Calculated properties

| Formula | Symmetry | Functional | Remark | Result |
|---|---|---|---|---|
| cesium copper silver arsenide Cs4CuAgAs2 | C2/m, monoclinic | DFT-PBEsol | - | unit cell volume (16 atoms) 547.6 Å³ |
| Rb2BrCl | R-3m, rhombohedral | r²SCAN+rVV10 | - | unit cell volume (hexagonal axes) 450.2 Å³; number of formula units Z 3; volume per atom 37.52 Å³ |
| Ca2Ir2Al3 intermetallic | C2/m, monoclinic | DFT (r2SCAN) | - | unit cell volume 278.8 Å³; number of atoms in the cell 14 |
| gallium selenide Ga2Se5 | C2/m, monoclinic | r²SCAN+D4 | - | unit cell volume (Z = 2) 351.7 Å³ |
| manganese silver tin telluride MnAg2SnTe4 | I-42m, tetragonal | hybrid DFT (HSE06) | - | unit cell volume 534.3 Å³; number of formula units Z 2; volume per atom 33.39 Å³ |
| scandium nitride Sc2N | R-3m, rhombohedral | r²SCAN+SOC | - | unit cell volume (hexagonal axes) 143.6 Å³; number of atoms in the cell 9 |
| LiIn2SbTe2 | I-4m2, tetragonal | hybrid DFT (HSE06) | - | unit cell volume 405.1 Å³; number of formula units Z 2 |
| ArSi3O6 | I41/amd, tetragonal | DFT (r2SCAN) | - | unit cell volume 616.4 Å³; number of formula units Z 4; volume per atom 15.41 Å³ |
| 2H delafossite AgAlO2 | - | r²SCAN+D3(BJ) | - | unit cell volume (8 atoms) 87.03 Å³ |
| tungsten rhenium nitride WRe2N | P-6m2, hexagonal | DFT (r2SCAN) | - | unit cell volume 50.28 Å³; number of atoms in the cell 4 |
| Zn2GeS4 | I-42m, tetragonal | DFT (r2SCAN) | - | unit cell volume (14 atoms) 297.1 Å³; volume per atom 21.22 Å³ |
| titanium tin boride Ti5Sn2B8 | P-3m1, trigonal | r²SCAN+rVV10 | - | unit cell volume 163.9 Å³; number of atoms in the cell 15; volume per atom 10.93 Å³ |
| NaLaNiCuAs2 | P-6m2, hexagonal | DFT (r2SCAN) | - | unit cell volume (Z = 2) 243.8 Å³ |
| AgCu4Pt3O8 | P2/m | DFT (r2SCAN) | - | unit cell volume 192.2 Å³; number of formula units Z 1 |
| thallium mercury cadmium chloride TlHgCdCl5 | C2/c, monoclinic | r²SCAN+rVV10 | - | unit cell volume 897.0 Å³; number of atoms in the cell 32; volume per atom 28.03 Å³ |
| V2MnCo9 intermetallic | P4/mmm, tetragonal | DFT (r2SCAN) | - | unit cell volume 134.4 Å³; number of atoms in the cell 12 |
| W4Sb2Se11 | P3, trigonal | optB86b-vdW | - | unit cell volume 429.4 Å³; number of atoms in the cell 17 |
| MnFeCo3Ni3 | R-3m | DFT-PBEsol | - | unit cell volume (hexagonal axes) 255.3 Å³; number of formula units Z 3 |
| NbAuAl intermetallic | P63/mmc, hexagonal | AM05 | - | unit cell volume (6 atoms) 98.58 Å³ |
| lanthanum ruthenium bromide La10Ru5Br4 | C2/m, monoclinic | r²SCAN+rVV10 | - | unit cell volume (38 atoms) 1151 Å³ |
| Zn4As2IBr | I-4, tetragonal | DFT (r2SCAN) | - | unit cell volume (16 atoms) 418.3 Å³ |
| CaMnOS | Cmc21 | PET-OMat-S (machine-learned potential) | not the ground state | unit cell volume 306.0 Å³; number of formula units Z 4 |
| PdAg3 intermetallic | Pm-3m, cubic | DFT (r2SCAN) | - | unit cell volume 66.39 Å³; number of atoms in the cell 4 |
| hafnium platinum sulfide HfPt3S8 | P-3m1, trigonal | rVV10 | - | unit cell volume (Z = 1) 241.0 Å³ |
| ZrIn3 intermetallic | I4/mmm, tetragonal | DFT-PBE | - | unit cell volume (8 atoms) 183.0 Å³ |
| CaV2O6 | C2/m | CHGNet 0.3.0 (machine-learned potential) | - | unit cell volume (18 atoms) 287.7 Å³ |
| Sb2Se2Te | Cm, monoclinic | r²SCAN+D4 | - | unit cell volume 291.0 Å³; number of formula units Z 2 |
| magnesium mercury zinc selenide MgHgZn2Se4 | I-4, tetragonal | DFT-PBEsol | - | unit cell volume 395.9 Å³; number of atoms in the cell 16 |
| XeBr2 | I4/mmm | rVV10 | - | unit cell volume 259.9 Å³; number of formula units Z 2 |
| ferroelectric LiNbO3 | - | BLYP | - | unit cell volume (hexagonal axes) 339.7 Å³; number of atoms in the cell 30 |
| barium platinum gallium oxide Ba5Pt2Ga2O5 | P4/mmm, tetragonal | DFT (r2SCAN) | - | unit cell volume (28 atoms) 569.5 Å³; volume per atom 20.34 Å³ |
| barium calcium lead oxide BaCa2PbO | P4/mmm, tetragonal | DFT-PBEsol | - | unit cell volume 130.2 Å³; number of formula units Z 1; volume per atom 26.04 Å³ |